{"formula": "Cd3Hg2ZnTe6", "sg": "Cm", "case": "+3% biaxial strain in the (001) plane", "xc": "DFT-r2SCAN", "longest distance from Zn to its first shell of neighbours [Å]": 2.772, "strain normal to the (001) plane [%]": -2.342}